Q: What does PBEsol give for AlTaO4 in Cmmm?
A: The unit cell volume is 124.2 Å³, the number of formula units Z is 2 and the volume per atom is 10.35 Å³.